First-principles data

| Crystal | Space group | Functional | Intensity reflection coefficient at 450 nm [%] | Intensity reflection coefficient at 550 nm [%] | Intensity reflection coefficient at 633 nm [%] | Intensity reflection coefficient at 650 nm [%] |
|---|---|---|---|---|---|---|
| Ca8NiAg2 intermetallic | C2/m, no. 12 | DFT (r2SCAN) | 62 | 71 | 71 | 71 |
| Rh5Pd intermetallic | P4/mmm, no. 123 | DFT (r2SCAN) | 77 | 81 | 83 | 83 |
| LaYAgAu | F-43m | DFT (r2SCAN) | 52 | 39 | 51 | 53 |
| V3Co4Zn intermetallic | P4/mmm, no. 123 | DFT (r2SCAN) | 60 | 57 | 61 | 60 |
| YRh4CuSn2 intermetallic | R-3m, no. 166 | DFT (r2SCAN) | 46 | 50 | 48 | 48 |
| PtInGa4 intermetallic | P2_1/m, no. 11 | DFT (r2SCAN) | 73 | 73 | 74 | 74 |
| nickel monoboride | I4_1/amd, no. 141 | DFT (r2SCAN) | 50 | 53 | 53 | 53 |
| barium palladium indium germanide (Ba2Pd4InGe) | P-3m1, no. 164 | DFT (r2SCAN) | 45 | 44 | 47 | 49 |
| tantalum vanadium carbide (TaV5C3) | C2/m, no. 12 | DFT (r2SCAN) | 51 | 53 | 52 | 52 |
| LaMg7Cu5 intermetallic | Imm2, no. 44 | DFT (r2SCAN) | 61 | 69 | 69 | 70 |
| Sc3AuZn2 intermetallic | P4/mmm, no. 123 | DFT (r2SCAN) | 40 | 46 | 48 | 48 |
| Ni6Zn2CN | P4/mmm | DFT (r2SCAN) | 34 | 47 | 46 | 46 |
| La6CO5 | C2/m | DFT (r2SCAN) | 12 | 30 | 35 | 40 |
| SrCuAs2 | I4/mmm | DFT (r2SCAN) | 34 | 54 | 67 | 68 |
| Y3Pt12Zn intermetallic | P4/mmm, no. 123 | DFT (r2SCAN) | 66 | 58 | 50 | 49 |
| PdAu2Zn3 | P4/mmm | DFT (r2SCAN) | 48 | 76 | 91 | 92 |